DFT results

Compound; Space group; Functional; Remark; Result
PdCsF6; R-3; r2SCAN+rVV10; -; "largest atomic magnetic moment 0.35 Bohr magnetons; spontaneous magnetization 0.09 T; spin polarization ratio at the Fermi energy (absolute value) 100 %; energy of the lowest non-ferromagnetic order relative to the ferromagnetic state 22 meV per magnetic atom"
Fe3Mo2Si; P6_3/mmc; DFT-r2SCAN; -; "largest atomic magnetic moment 2.48 Bohr magnetons; spontaneous magnetization 1.13 T; spin polarization ratio at the Fermi energy (absolute value) 9 %; energy of the lowest non-ferromagnetic order relative to the ferromagnetic state 15 meV per magnetic atom"
Ni2K5O6; C2/m; DFT-r2SCAN; the magnetic order is undecided; "largest atomic magnetic moment 0.82 Bohr magnetons; spontaneous magnetization 0.16 T; energy of the lowest non-ferromagnetic order relative to the ferromagnetic state 1 meV per magnetic atom"
NiEuGe2; Cmcm; DFT-r2SCAN; -; "largest atomic magnetic moment 6.72 Bohr magnetons; spontaneous magnetization 0.00 T; spin polarization ratio at the Fermi energy (absolute value) 0.0 %; energy of the lowest non-ferromagnetic order relative to the ferromagnetic state -18 meV per magnetic atom"
In2FeMnO6; P1; r2SCAN+U; -; "largest atomic magnetic moment 3.91 Bohr magnetons; spontaneous magnetization 0.10 T; energy of the lowest non-ferromagnetic order relative to the ferromagnetic state -72 meV per magnetic atom"
Sr2CoRuO6; C2/m; r2SCAN+U; -; "largest atomic magnetic moment 2.92 Bohr magnetons; spontaneous magnetization 0.00 T; energy of the lowest non-ferromagnetic order relative to the ferromagnetic state -66 meV per magnetic atom"
CuMnP; P4/nmm; HSE06+D3; -; "largest atomic magnetic moment 4.04 Bohr magnetons; spontaneous magnetization 0.00 T; energy of the lowest non-ferromagnetic order relative to the ferromagnetic state -257 meV per magnetic atom"
SnMnTi; Cmmm; DFT-r2SCAN; -; "largest atomic magnetic moment 3.74 Bohr magnetons; spontaneous magnetization 0.54 T; spin polarization ratio at the Fermi energy (absolute value) 1 %"